Formula  Symmetry  Method  Result
BaMn2CmO5  #123  r2SCAN+U  net moment 6.96 μB per formula unit; magnetisation 0.67 T; spin polarisation at Fermi level 6 %
Pb4CmF11  #160  r²SCAN  net moment 7 μB per formula unit; magnetisation 0.32 T
AgCm2Cl8  #12  r2SCAN+rVV10  net moment 13 μB per formula unit; magnetisation 0.58 T